First-principles data

Cu₃MgO₄ (space group P4₂/m, tetragonal); r²SCAN+U; heat of formation -1.28 eV per atom